First-principles data

We ran DFT-LDA on frankdicksonite (BaF2) (uniaxial strain ∥ [110]: +1.5%) (remark: doubtful) and found that its hole mass (harmonic mean over directions) is 3.182 m_e.